Computed values

1. zinc-blende AlAs in F-43m, Be on Al's site next to Be on Al's site: DFT-HSE06 acceptor ionization energy (0/1−) 0.34 eV, acceptor level (0/1−) below Ec 1.76 eV, double acceptor level (1−/2−) above Ev 0.40 eV, double acceptor level (1−/2−) below Ec 1.69 eV
2. CaWO4 (calcium tungstate) in I4_1/a, No. 88, W_i: DFT-HSE06 transition level (4+/3+) above Ev 2.04 eV, transition level (4+/3+) below Ec 3.64 eV, triple donor level (3+/2+) above Ev 2.34 eV, triple donor level (3+/2+) below Ec 3.34 eV, double donor level (2+/1+) above Ev 3.47 eV, double donor level (2+/1+) below Ec 2.21 eV
3. amorphous O0.6Zn0.2Sn0.2, H_O, mean across sites: DFT-r2SCAN (remark: the same calculation in HSE06 failed its lab check; a learned potential made the glass) transition level (1+/1−) above Ev 1.81 eV
4. Ca8AsP3I4 in R-3m, No. 166, C_P: DFT-HSE06 donor level (1+/0) above Ev 0.42 eV, donor ionization energy (1+/0) 1.85 eV, acceptor ionization energy (0/1−) 1.14 eV, acceptor level (0/1−) below Ec 1.13 eV
5. hafnium zirconium oxide HfZr3O8 in P1, No. 1, V_O, crystallographic site 1a located at 0.34, 0.36, 0.4: DFT-HSE06 (remark: further charges may be stable) double donor level (2+/1+) above Ev 3.65 eV, double donor level (2+/1+) below Ec 1.91 eV, donor level (1+/0) above Ev 4.08 eV, donor ionization energy (1+/0) 1.48 eV, transition level (0/2−) above Ev 5.03 eV, transition level (0/2−) below Ec 0.52 eV
6. TlHCO2 (thallium formate) in Pnna, No. 52, S_O: DD-RSH-CAM donor level (1+/0) above Ev 1.52 eV, donor ionization energy (1+/0) 4.30 eV
7. ferroelectric orthorhombic hafnium oxide, (Si_Hf–Al_Hf) defect complex: PBE0 acceptor ionization energy (0/1−) 1.37 eV, transition level (1−/3−) above Ev 5.58 eV
8. PrErH2Cl4 in P-6m2, No. 187, Zr_Pr: DFT-HSE06 (remark: 4f levels left out) donor level (1+/0) above Ev 3.58 eV, donor ionization energy (1+/0) 1.42 eV
9. HfZrO4 (HZO) in Pc, No. 7, (Y_Zr–Y_Hf) defect complex, ordered alloy structure: DFT-HSE06 (remark: the host may rearrange around Y_Hf–Y_Zr(+1)) donor level (1+/0) above Ev 0.56 eV, donor ionization energy (1+/0) 5.03 eV
10. GaTeF in Pm, No. 6, H_i: r2SCAN+rVV10 with HSE06 band edges transition level (1+/1−) above Ev 2.08 eV, transition level (1+/1−) below Ec 0.80 eV
11. Ba2ZnGe2O7 in P-421m, Ni on Zn's site: DFT-HSE06 donor level (1+/0) above Ev 1.61 eV, donor ionization energy (1+/0) 3.43 eV
12. Cu2CdSnTe3S in Cm, No. 8, V_Cu: DFT-HSE06 acceptor ionization energy (0/1−) 0.03 eV, acceptor level (0/1−) below Ec 0.69 eV